Compound & Space group & System & Theory & Remark & Result & observed \\
\hline
4H-germanium & P6_3/mmc & - & r²SCAN shifted to the HSE06 gap & - & long-wavelength refractive index 3.87; electronic dielectric constant 15.0; optical constant n at 589 nm 4.95; double refraction at long wavelengths 0.005; optical anisotropy Δn (589 nm) 0.386; photon energy hν at the 1 per micron onset of direct absorption 0.82 eV & Ge (cubic, Fd-3m): electronic permittivity = 16; Ge (diamond, Fd-3m): refractive index = 4.1016 (single crystal, at 2058.1 nm, 300 K) \\
AuLu2 & Pnma & - & r²SCAN & - & volume-normalized absorption cross section of a small nanosphere in water (400–700 nm) 21 μm²/μm³; volume-normalized absorption cross section of a small nanosphere in water (700–1350 nm) 5.9 μm²/μm³ & - \\
Ba2SeH2 & I4/mmm & -0.8% uniaxial strain parallel to [100] & PBEsol & - & volume per atom 23 A^3/atom & - \\
PaUSb4 & P4mm & - & r²SCAN+rVV10 & - & Pa atomic magnetic moment μ(Pa) 0.07 Bohr magnetons & - \\
quadruple perovskite Al4Mn3YO12 & - & - & r²SCAN+U & - & computed smallest direct gap 2.98 eV & - \\
MgCu2GeTe4 & I-42m & germanium antisite on the magnesium site (GeMg) & r²SCAN+rVV10 with HSE06 band edges & further charges may be stable & E(2+/+) - E_VBM 0.12 eV; E_CBM - E(2+/+) 0.76 eV; E(+/0) - E_VBM 0.38 eV; E_CBM - E(+/0) 0.50 eV & - \\
Bi2Ti7 & P-62m & - & r²SCAN & - & DOS at EF with SOC 0.75 per eV per atom & - \\
Rh7Sn & Fm-3m & - & r²SCAN & - & average Bader charge of Rh -0.14 e; average Bader charge of Sn 0.95 e & - \\
Bi2ZnCaSr & Cmc2_1 & - & r²SCAN + spin-orbit coupling & The undoped crystal's own electrons and holes change the coefficient by 10 μV/K or more up to 10¹⁹ per cm³ at 300 K, up to 10²⁰ at 600 K and up to 10²⁰ at 900 K, and the second set's often at heavier doping and lower temperature too. Those values, of which some even have their sign reversed, hang on the overlap, and on giving electrons and holes the same relaxation time. r2SCAN can close a real gap. HSE06 gives these bands no gap & undoped electrical conductivity over relaxation time along the c axis at 300 K 3.6 ×10¹⁸ per Ω m s; undoped electrical conductivity over relaxation time along the c axis at 600 K 4.7 ×10¹⁸ per Ω m s; undoped electrical conductivity over relaxation time along the c axis at 900 K 6.3 ×10¹⁸ per Ω m s & - \\
CuBaAs & P6_3/mmc & p-type carriers & r²SCAN + spin-orbit coupling & The undoped crystal's own electrons and holes change the coefficient by 10 μV/K or more up to 10²⁰ per cm³ at 300 K, up to 10²⁰ at 600 K and up to 10²⁰ at 900 K, and the second set's often at heavier doping and lower temperature too. Those values, of which some even have their sign reversed, hang on the overlap, and on giving electrons and holes the same relaxation time. r2SCAN can close a real gap. HSE06 gives these bands a gap of 0.10 eV & Seebeck coefficient (1e+19 cm⁻³ doping, 900 K) 10 uV/K; Seebeck coefficient (1e+20 cm⁻³ doping, 900 K) 31 uV/K; Seebeck coefficient (1e+21 cm⁻³ doping, 900 K) 69 uV/K & - \\
Pb3SrO4 & Pm & - & rVV10 & - & volume per atom 19 A^3/atom & - \\
tin tetraborate & Pmn2_1 & - & r²SCAN & - & average longitudinal optical (LO) phonon energy 59 meV & - \\
Ga2Se5 & C2/m & - & r²SCAN+rVV10 and r²SCAN & - & average high-frequency dielectric constant ε∞ 8.96 & - \\
Ti3Ir & Immm & (010) surface, 8.8 Å film & LDA & doubtful: it includes the strain energy of another functional's geometry & surface energy per unit area 2.6 J m⁻² & - \\
Bi3Pd3Y & Cmcm & - & r²SCAN+rVV10 & - & density ρ 11.04 g/cm^3; energy above the convex hull of competing phases 128 meV/atom; crystal binding energy relative to isolated atoms 4.12 eV per atom; DOS at EF 0.46 per eV per atom & - \\
MgAg3F6 & P2_1/c & - & r²SCAN & - & volume per atom 13 A^3/atom & - \\
MnNa6F12 & P-1 & - & r²SCAN+U & - & me* at 23° from the (010) plane normal 24 m_e; electron effective mass at 7° from [10−1] 41 m_e & - \\
3R-molybdenum sulfide selenide & - & temperature: 300 K & r²SCAN+rVV10 & - & cubic anharmonicity of the forces at classical thermal amplitudes as a percentage of the harmonic term 12; percentage of the inverse lifetime of heat-carrying phonons due to four-phonon collisions 1; 100 × κC/(κP + κC) 0.00 & - \\
CdCeNa2Se4 & P2/m & - & r²SCAN+rVV10 & - & ΔE_hull 28 meV/atom; crystal binding energy relative to isolated atoms 3.75 eV per atom; density ρ 5.10 g/cm^3 & - \\
manganese triiodide & P6_3/mcm & - & rev-vdW-DF2 & - & magnetic moment 1.0 Bohr magnetons per atom & - \\
lithium hexafluorotantalate & R-3 & - & r²SCAN & - & enthalpy of formation -3.5 eV per atom & - \\
Mo3W4V4 & C2/m & - & r²SCAN & - & imaginary part of the interband dielectric function at 0.5 eV 89; imaginary part of the interband dielectric function at 0.75 eV 51; imaginary part of the interband dielectric function at 1 eV 41; imaginary part of the interband dielectric function at 1.25 eV 39; imaginary part of the interband dielectric function at 1.5 eV 32; imaginary part of the interband dielectric function at 2 eV 24 & - \\
CuBa2O2I & P2_1/m & - & r²SCAN+rVV10 and r²SCAN & - & electron polaron coupling constant α 3.64; electron-polaron binding energy Eb 105 meV; electron polaron effective mass 2.7 m_e; average longitudinal optical (LO) phonon energy 27 meV & - \\
aluminium tantalate & I4_1md & vacancy on the oxygen sublattice (VO), 8b site (0, 0.2, 0.25) & r²SCAN with HSE06 band edges & further charges may be stable & PL band width W(300 K) for hole capture by the +1 state 0.72 eV & - \\